DFT results

## Be2AlSbTe2 (Imm2)
r2SCAN+rVV10 results
calculated VBM–CBM gap: 1.65 eV